1. Ti2SnO6 (P-31m): r2SCANh total magnetic moment per atom 0.00 Bohr magnetons per atom
2. La3Te2S2 (C2/m, #12): r2SCAN+rVV10 electron occupation of the 5d subshell per lanthanum atom 1.9, electron occupation of the 4f subshell per lanthanum atom 0.2, DOS-weighted average of E − EF over occupied La 4f states -3.02 eV, electron occupation of the 5s subshell per tellurium atom 1.6, DOS-weighted average of E − EF over occupied Te 5s states -11.84 eV, electron occupation of the 5p subshell per tellurium atom 4.5
3. K3Bi2PuTe6 (C2/m): HSE06 calculated smallest direct band-gap energy Eg,dir 2.35 eV
4. SbTeSe3 (P21/m): r2SCAN+rVV10 (remark: has imaginary modes) minimum phonon frequency (negative if imaginary) -61 1/cm, highest phonon frequency ω_max 237 1/cm
5. Pd9In2Sn (P4/mmm): r2SCAN interband ε2 at 3 eV 11, interband ε2 at 5 eV 5.1
6. FePtCu2 (I-4m2, #119): r2SCAN calculated electronic band gap 0.00 eV
7. CoIn2NpO8 (C2/m), 237Np Mössbauer spectrum: r2SCAN neptunium isomer shift referenced to NpAl2 -81 mm/s
8. La2Cu2Al (Immm, #71): r2SCAN ΔEf -0.29 eV atom⁻¹
9. Ga3AlPBi2As (Pmm2): r2SCAN avg. distance from Bi to its 4 NNs 2.684 Å
10. Sm/6H-SiC (0001) interface: r2SCAN interfacial energy per unit area (γ_int) 1.14 J/m2
11. C10H13Cl2NO4 (P-1): r2SCAN+rVV10 average electron effective mass 14.00 m_e
12. CaMgAmNbO6 (Pc): r2SCAN effective mass of electrons at an angle of 25° to the normal of the (100) plane 4.5 m_e, conduction-band effective mass along b 4.7 m_e, conduction-band effective mass at 5° from [10−1] 20 m_e